DFT results

* Ag2In2Se3Te (C2): HISS+SOC unit cell volume 467.8 Å³, number of atoms in the cell 16
* Al2LaPd4 (I4/mmm): vdW-DF2 unit cell volume 268.3 Å³, number of formula units Z 2, volume per atom 19.16 Å³
* AuCa2Pd2 (C2/c): r²SCAN unit cell volume 425.6 Å³, number of atoms in the cell 20, volume per atom 21.28 Å³
* AuF2 (Cmce): BEEF-vdW (remark: doubtful: it relaxed to a cell whose proportions differ from the given one's by over 8%) unit cell volume 217.4 Å³, number of formula units Z 4
* BiHgO2Cl (Cmcm): r²SCAN+rVV10 unit cell volume 359.8 Å³, number of formula units Z 4
* HfO4Ti (P2/c): r²SCAN+rVV10 unit cell volume (12 atoms) 124.6 Å³
* Cu3Au-type GeMn3: CHGNet 0.3.0 (machine-learned potential) unit cell volume (Z = 1) 48.72 Å³
* BaCa2CdInZn2 (R3m): HSE06 unit cell volume (hexagonal axes) 647.6 Å³, number of formula units Z 3
* S3SeZn4 (P3m1): LDA unit cell volume 155.2 Å³, number of formula units Z 1, volume per atom 19.40 Å³
* Ge4Si3Sn5 (P3m1): r²SCAN+SOC unit cell volume (12 atoms) 323.0 Å³
* TiVB3 (Cmcm): r²SCAN unit cell volume (20 atoms) 173.8 Å³
* CaCo2GaY (Imm2): PBEsol unit cell volume (10 atoms) 177.9 Å³
* BaHf3O9Sr2 (P4/mmm): MACE-MPA-0 (machine-learned potential) unit cell volume 216.3 Å³, number of atoms in the cell 15, volume per atom 14.42 Å³
* BiNbRu (F-43m): LDA unit cell volume (12 atoms) 236.1 Å³
* BaC5Ga4 (P-1): r²SCAN+rVV10 unit cell volume (Z = 8) 1276 Å³
* BaCu3Ga2 (Cmmm): r²SCAN unit cell volume (Z = 2) 218.0 Å³, volume per atom 18.17 Å³
* NiO5PPd (C2/c): r²SCAN+U unit cell volume (32 atoms) 360.6 Å³
* Ag2InSn (P3m1): PBEsol unit cell volume (8 atoms) 167.0 Å³
* B6Os8Y3 (Fmmm): r²SCAN+rVV10 unit cell volume 915.3 Å³, number of atoms in the cell 68, volume per atom 13.46 Å³
* CuGaLiNi (F-43m): r²SCAN unit cell volume (16 atoms) 187.4 Å³
* Ge5N8Si (Pm): MACE-MPA-0 (machine-learned potential) unit cell volume 172.2 Å³, number of formula units Z 1
* HgSbTe2 (Amm2): r²SCAN unit cell volume 240.3 Å³, number of atoms in the cell 8, volume per atom 30.04 Å³
* B4Cr2Mn (Immm): PBEsol unit cell volume 108.6 Å³, number of atoms in the cell 14, volume per atom 7.760 Å³
* GeN2Zn (R3m): PBE+D3(BJ) unit cell volume (hexagonal axes) 141.8 Å³, number of atoms in the cell 12, volume per atom 11.82 Å³
* Ir3Te8 (R-3): r²SCAN unit cell volume (hexagonal axes) 823.4 Å³, number of formula units Z 3, volume per atom 24.95 Å³
* AsFTe (P2_1): r²SCAN+rVV10 unit cell volume 414.0 Å³, number of formula units Z 6
* Na3Ce2NpSe6 (C2/m): r²SCAN+rVV10 unit cell volume 650.6 Å³, number of formula units Z 2, volume per atom 27.11 Å³
* O5SnW (Amm2): PBEsol unit cell volume 196.6 Å³, number of formula units Z 2
* BaAgFeF7 (Cc): r²SCAN+U unit cell volume (Z = 4) 575.6 Å³
* Bi2LuAlO6 (P4/mmm): r²SCAN unit cell volume (Z = 1) 128.5 Å³
* H3La (P6_3cm): r²SCAN unit cell volume (Z = 6) 293.3 Å³, volume per atom 12.22 Å³
* Br4C (C2/c): HSE06+D3 unit cell volume (Z = 4) 674.4 Å³